Computed values

We ran r²SCAN on Hf2Mn (space group P-3m1) and found that its energy above hull is 182 meV/atom, its cohesive energy is 5.23 eV/atom, its states at Fermi level is 0.39 per eV per atom, its unenhanced Sommerfeld coefficient is 2.73 mJ/(mol K²), its density is 11.74 g/cm³ and its formation energy with spin-orbit coupling is 0.084 eV/atom.
When Ir4Ru2La9 (space group P-3c1, trigonal) is calculated with r²SCAN, the energy above hull is 36 meV/atom, the cohesive energy is 5.66 eV/atom, the states at Fermi level is 0.53 per eV per atom, the unenhanced Sommerfeld coefficient is 18.9 mJ/(mol K²), the density is 8.34 g/cm³ and the formation energy with spin-orbit coupling is -0.530 eV/atom.
When Ni5Fe4 (space group I4/mmm, tetragonal) is calculated with r²SCAN, the energy above hull is 30 meV/atom, the cohesive energy is 4.74 eV/atom, the states at Fermi level is 0.98 per eV per atom, the unenhanced Sommerfeld coefficient is 20.88 mJ/(mol K²) and the density is 8.52 g/cm³.
We ran r²SCAN on ZnRu2Mg (space group P4mm, tetragonal) and found that its energy above hull is 89 meV/atom, its cohesive energy is 3.99 eV/atom, its states at Fermi level is 0.31 per eV per atom, its unenhanced Sommerfeld coefficient is 2.92 mJ/(mol K²) and its density is 8.36 g/cm³.
When TaSr3P4 (space group Pnma, orthorhombic) is calculated with r2SCAN+rVV10, the energy above hull is 99 meV/atom, the cohesive energy is 4.65 eV/atom, the states at Fermi level is 0.09 per eV per atom, the unenhanced Sommerfeld coefficient is 1.68 mJ/(mol K²), the density is 4.58 g/cm³ and the formation energy with spin-orbit coupling is -1.106 eV/atom.
We ran r²SCAN on PtNiFe2 (space group I4/mmm, tetragonal) and found that its energy above hull is 7 meV/atom, its cohesive energy is 5.15 eV/atom, its states at Fermi level is 0.61 per eV per atom, its unenhanced Sommerfeld coefficient is 5.76 mJ/(mol K²), its density is 12.04 g/cm³ and its formation energy with spin-orbit coupling is -0.235 eV/atom.
We ran r²SCAN on PdIrLaGe2 (space group P4/nmm, tetragonal) and found that its energy above hull is 9 meV/atom, its cohesive energy is 5.46 eV/atom, its states at Fermi level is 0.38 per eV per atom, its unenhanced Sommerfeld coefficient is 4.45 mJ/(mol K²), its density is 10.2 g/cm³ and its formation energy with spin-orbit coupling is -0.871 eV/atom.
When RhMnYGe2 (space group I-4m2, tetragonal) is calculated with r²SCAN, the energy above hull is 0.0 meV/atom, the cohesive energy is 4.92 eV/atom, the states at Fermi level is 0.35 per eV per atom, the unenhanced Sommerfeld coefficient is 4.15 mJ/(mol K²) and the density is 7.43 g/cm³.
When MoTiSb4 (space group Cm, monoclinic) is calculated with r²SCAN, the energy above hull is 0.0 meV/atom, the cohesive energy is 3.63 eV/atom, the states at Fermi level is 0.13 per eV per atom, the unenhanced Sommerfeld coefficient is 1.86 mJ/(mol K²), the density is 7.92 g/cm³ and the formation energy with spin-orbit coupling is -0.216 eV/atom.
When InTiSc2 (space group Cmcm, orthorhombic) is calculated with r²SCAN, the energy above hull is 24 meV/atom, the cohesive energy is 4.12 eV/atom, the states at Fermi level is 0.55 per eV per atom, the unenhanced Sommerfeld coefficient is 5.20 mJ/(mol K²) and the density is 4.81 g/cm³.
When Zr3Sc2Si4 (space group P21/c, monoclinic) is calculated with r²SCAN, the energy above hull is 36 meV/atom, the cohesive energy is 5.74 eV/atom, the states at Fermi level is 0.60 per eV per atom, the unenhanced Sommerfeld coefficient is 12.69 mJ/(mol K²) and the density is 4.63 g/cm³.
We ran r²SCAN on CuMoTi (space group P4/nmm, tetragonal) and found that its energy above hull is 0.0 meV/atom, its cohesive energy is 4.90 eV/atom, its states at Fermi level is 0.50 per eV per atom, its unenhanced Sommerfeld coefficient is 3.54 mJ/(mol K²) and its density is 7.93 g/cm³.